Computed values

Crystal  Space group  Method  Result
Pd10Au2SbAs  I4/mmm  DFT-r2SCAN  unit cell volume (28 atoms) 464.2 Å³
VMn7C2  P4/mmm  MACE-MPA-0 (machine-learned potential)  unit cell volume (10 atoms) 109.8 Å³; volume per atom 10.98 Å³
MgPb3Se2Te2  Cmm2  DFT-r2SCAN  unit cell volume 505.7 Å³; number of atoms in the cell 16
SnCd₂SSe₂  P3m1  DFT-PBEsol  unit cell volume 136.2 Å³; number of atoms in the cell 6
ScMnNS  P4/mmm  DFT-PBEsol  unit cell volume (4 atoms) 52.15 Å³
CdCr₂SeS₃  Imm2  DFT-HSE06  unit cell volume 565.3 Å³; number of formula units Z 4
LaLuO₃  P3m1  DFT-r2SCAN  unit cell volume (Z = 1) 73.00 Å³
SiC  P3m1  Tersoff (force field)  unit cell volume 127.1 Å³; number of formula units Z 6